Computed values

At the PBEsol level, BaZn3O4 (Cmmm) shows a volume of the unit cell (Z = 2) of 245.0 Å³.

At the PBE level, cubic Ag5W3 (Im-3m) shows a volume of the unit cell of 271.1 Å³ and a number of formula units Z of 2.